First-principles data

[r2SCAN, for the best-conducting or the mean polarisation] W₂Mo₃Si₃ (space group #72) (remark: above a zero of ε1 at 0.52 eV that is too damped to count): energy of the lowest plasmon for the best-conducting or the mean polarisation = 23.05 eV
[r2SCAN, for the best-conducting or the mean polarisation] TaNb₂WS₈ (space group #44): energy of the lowest plasmon for the best-conducting or the mean polarisation = 1.02 eV